According to DFT-r2SCAN, CdHgZn6Te8 (P3m1) has a hole effective mass (harmonic mean over directions) of 0.270 m_e.

According to r2SCAN+rVV10 shifted to the HSE06 gap, Rb₃CePu₂S₆ (C2/m) has an absorption threshold for vertical transitions at α = 10 μm⁻¹ of 3.86 eV, a direct contribution to the absorption coefficient at 589 nm of 0.00 per μm and a photovoltaic efficiency limit of a 0.5 μm film from direct optical transitions of 6.5 %.

According to r2SCAN+rVV10, a film of trigonal Sc₂C(0001) on orthorhombic RuGa₂(111) (remark: this method failed a lab check: work of separation) has a work per unit area to separate the interface into two free surfaces of 2.88 J/m2.

At the DFT-r2SCAN level, Y5RuAu4 (P4/mmm) shows an ε2 at 0.5 eV excluding the intraband (Drude) term of 81, an ε2 at 0.75 eV excluding the intraband (Drude) term of 42, an ε2 at 1 eV excluding the intraband (Drude) term of 23, an ε2 at 1.25 eV excluding the intraband (Drude) term of 14, an ε2 at 1.5 eV excluding the intraband (Drude) term of 11 and an ε2 at 2 eV excluding the intraband (Drude) term of 9.7.

According to DFT-r2SCAN, Pd₃Te₄ (C2/m) has an intensity reflection coefficient at 450 nm of 61 %, an intensity reflection coefficient at 550 nm of 69 %, an intensity reflection coefficient at 633 nm of 72 % and an intensity reflection coefficient at 650 nm of 72 %.

According to r2SCAN+U+rVV10, MnZrI₆ (P-31c) has an E_above_hull of 0.0 meV atom⁻¹, a density of 4.99 g/cm^3 and an E_form (SOC) of -0.968 eV per atom.

At the DFT-r2SCAN level, MoPd₃ (Pmmn) shows a L* of 85, a colour parameter a* of -1, a b* coordinate in CIELAB colour space of -1 and a CIELAB chroma of 2.

At the DFT-r2SCAN level, Y₄IrSe₂S (Imma) shows an intensity reflection coefficient at 450 nm of 35 %, an intensity reflection coefficient at 550 nm of 27 %, an intensity reflection coefficient at 633 nm of 19 % and an intensity reflection coefficient at 650 nm of 17 %.

According to DFT-r2SCAN, Na₅VO₄F₂ (Amm2) has an n-type DOS effective mass of 8.3 m_e, a NC (300 K) of 6e+20 cm⁻³, an energy distance from the lowest conduction band to the next of 0.00 eV, an effective mass (holes) of 4.0 m_e, a valence band DOS mass of 7.1 m_e and a valence-band effective DOS at 300 K of 4.7e+20 cm⁻³.

At the r2SCAN+rVV10 level, Na₂AuBi(310) (Cmcm) (top layer Na, then Bi, Na and 2 Au) shows a Δz of surface Na (positive away from the slab center) of -0.38 Å.

According to DFT-r2SCAN, WMo (P-1) has an elastic tensor component C11 of 495 GPa, an elastic tensor component C12 of 201 GPa, an elastic tensor component C13 of 189 GPa, an elastic tensor component C22 of 472 GPa, an elastic tensor component C23 of 217 GPa and an elastic tensor component C33 of 481 GPa.

At the DFT-r2SCAN level, NbRhPt4 (Cmmm) shows a N(EF) of 0.84 per eV per atom.

According to DFT-r2SCAN, Ti₃SnH (Pm-3m) has a logarithmic volume derivative of the magnetic moment of 5.06 and a hydrostatic bulk modulus of 126 GPa.

According to DFT-r2SCAN, Pb₄LuSb₃O₁₃ (R3m) has an E_above_hull of 0.0 meV atom⁻¹, an atomization energy per atom of 4.68 eV per atom, a density of 8.62 g/cm^3 and an E_form (SOC) of -1.744 eV per atom.

At the MACE-MPA-0 (machine-learned potential) level, RbKO6 (C2/m) (remark: doubtful: it relaxed to a cell whose proportions differ from the given one's by over 8%) shows a lowest Γ-point phonon frequency excluding acoustic modes (imaginary reported as negative) of -46.27 cm-1.

At the DFT-r2SCAN level, YAg₂CuF₈ (P-1) shows an elastic tensor component C44 of 32.7 GPa, an elastic tensor component C55 of 28.3 GPa, an elastic tensor component C66 of 20.0 GPa, an elastic tensor component C14 of -2.0 GPa, an elastic tensor component C15 of -0.7 GPa and an elastic tensor component C16 of -4.3 GPa.